DFT results

Compound	Method	Remark	Result
SrCu2O2(100) covered by La2Pd2O5(110)	r2SCAN+rVV10	-	ideal work of separation 1.71 J m-2; shortest interatomic distance across the interface 2.07 angstrom; interface dipole -0.511 eV
MgRh2O4(111) covered by Al4C3(0001)	r2SCAN+rVV10	-	ideal work of separation 2.93 J m-2; shortest interatomic distance across the interface 1.83 angstrom; interface dipole 1.41 eV
Si(110) covered by LiCoO2(10-14), coincidence cell 2	r2SCAN+rVV10	-	ideal work of separation 1.87 J m-2; shortest interatomic distance across the interface 1.72 angstrom; interface dipole -1.27 eV
V2AlC(0001) covered by Ta5Ge3(101)	r2SCAN+rVV10	-	ideal work of separation 4.91 J m-2; shortest interatomic distance across the interface 2.52 angstrom; work function difference (Ta5Ge3 minus V2AlC) -0.612 eV
WSe2(0001) covered by Sr2TiO4(001)	r2SCAN+rVV10	-	ideal work of separation 0.42 J m-2; shortest interatomic distance across the interface 3.29 angstrom; interface dipole -0.46 eV
MgB7(011) covered by Ba2HfS4(110)	r2SCAN+rVV10	-	ideal work of separation 1.39 J m-2; shortest interatomic distance across the interface 1.94 angstrom; interface dipole -0.94 eV
P-3m1 Ni2In3(0001) on F-43m ZnS(110)	r2SCAN+rVV10	this method failed a lab check: work of separation	ideal work of separation 0.774 J m-2
BaGeO3(001) covered by hexagonal C(0001)	r2SCAN+rVV10	this method failed a lab check: work of separation	ideal work of separation 0.34 J m-2
CaF2(110) covered by InGaP2(100) [zincblende (110)]	r2SCAN+rVV10	-	ideal work of separation 0.797 J m-2; shortest interatomic distance across the interface 2.29 angstrom; interface dipole 2.15 eV
P2/c YTaO4(010) on Pnma BaCu2S2(100)	r2SCAN+rVV10	-	ideal work of separation 0.74 J m-2; shortest interatomic distance across the interface 1.94 angstrom; interface dipole -0.52 eV
As2Te3(100) covered by SrSn(001)	r2SCAN+rVV10	this method failed a lab check: work of separation	ideal work of separation 0.91 J m-2
NbP(103) covered by NiGe(101)	r2SCAN+rVV10	-	ideal work of separation 2.98 J m-2; shortest interatomic distance across the interface 2.16 angstrom; work function difference (NiGe minus NbP) -0.26 eV
R-3m PdCoO2(01-12) on Pm-3m CoGa(110)	r2SCAN+rVV10	-	ideal work of separation 2.29 J m-2; shortest interatomic distance across the interface 1.89 angstrom; work function difference (PdCoO2 minus CoGa) 0.10 eV
I-42d SiO2(110) on P2/c ScNbO4(010)	r2SCAN+rVV10	-	ideal work of separation 2.76 J m-2; shortest interatomic distance across the interface 1.66 angstrom; interface dipole 2.69 eV
Fm-3m Th(111) on I41/amd HfSiO4(110)	r2SCAN+rVV10	this method failed a lab check: work of separation	ideal work of separation 1.51 J m-2
LuPO4(110) covered by MgAl2O4(111)	r2SCAN+rVV10	-	ideal work of separation 1.73 J m-2; shortest interatomic distance across the interface 1.80 angstrom; interface dipole -1.28 eV
AlN(11-20) covered by Nb4AlC3(0001), coincidence cell 3	r2SCAN+rVV10	this method failed a lab check: work of separation	ideal work of separation 2.55 J m-2
Pm-3m TmIn3(100) on I-43d Bi4Si3O12(100)	r2SCAN+rVV10	this method failed a lab check: work of separation	ideal work of separation 2.37 J m-2
P63/mmc Ta4AlC3(0001) on Pnma LaYO3(001)	r2SCAN+rVV10	this method failed a lab check: work of separation	ideal work of separation 2.28 J m-2
AlInAs2(100) [zincblende (110)] covered by PrAlO3(11-20)	r2SCAN+rVV10	-	ideal work of separation 1.38 J m-2; shortest interatomic distance across the interface 1.77 angstrom; interface dipole -0.62 eV
P63/mmc ScTe(10-10) on P63/mmc Tb(10-10)	r2SCAN+rVV10	-	ideal work of separation 1.32 J m-2; shortest interatomic distance across the interface 3.03 angstrom; work function difference (ScTe minus Tb) 0.247 eV
HfS2(0001) covered by ScAl3(111)	r2SCAN+rVV10	this method failed a lab check: work of separation	ideal work of separation 0.66 J m-2
Bi2Se3(0001) covered by MgCu2(111)	r2SCAN+rVV10	this method failed a lab check: work of separation	ideal work of separation 1.32 J m-2
ZnSe2(110) covered by Ni(111)	r2SCAN+rVV10	this method failed a lab check: work of separation	ideal work of separation 2.11 J m-2